Calculated properties

Formula & Theory & Formation energy [eV/atom] \\
\hline
orthorhombic dicalcium germanide & r2SCAN+rVV10 & -0.73 \\